| Crystal | Space group | Theory | Remark | Result |
|---|---|---|---|---|
| amorphous C₄₄B₃₅Si₂₁ (mass density 2.629 g cm⁻³) | - | r2SCAN+rVV10 | a learned potential made the glass | P -3.1 GPa |
| Sc5Mg2Pd2In | P4/mbm | r²SCAN | - | volume per atom 22.4 Å^3/atom |
| InSb₀.₂₅As₀.₇₅/InP₀.₂₅As₀.₇₅ interface grown on GaSb(001) | - | HSE06 + SOC | - | Ec(InAs₀.₇₅P₀.₂₅) - Ec(InAs₀.₇₅Sb₀.₂₅) 0.054 eV; Ev(InAs₀.₇₅Sb₀.₂₅) - Ev(InAs₀.₇₅P₀.₂₅) 0.323 eV; computed band gap Eg of InSb0.25As0.75 0.059 eV; computed band gap Eg of InP0.25As0.75 0.435 eV |
| Nb4PTe4 | Pbam | r2SCAN+rVV10 | - | principal EFG component Vzz at the P site 7.19 ×10²¹ V/m²; electric field gradient asymmetry η at the phosphorus nucleus 0.04 |